First-principles data

InGaAlP₃ in Cm by GGA-PBE → conventional cell volume 541.9 Å³, number of atoms in the cell 24
NiPtAgAl in F4̄3m by AM05 → conventional cell volume 222.9 Å³, number of formula units Z 4
RuPoBr₆ in Cm by r²SCAN+rVV10 → conventional cell volume 1013 Å³, number of atoms in the cell 32, volume per atom 31.65 Å³
trirutile magnesium antimonate by HSE → conventional cell volume (18 atoms) 200.9 Å³
Mg2GeO4 in Imma by GGA-PBEsol → conventional cell volume (Z = 4) 291.7 Å³
Cu₂HgS₂ in Amm2 by r²SCAN → conventional cell volume (20 atoms) 381.8 Å³
α-titanium nitride iodide by rev-vdW-DF2 → conventional cell volume (Z = 2) 125.0 Å³
TiW in Cmmm by GGA-PBE → conventional cell volume 64.71 Å³, number of atoms in the cell 4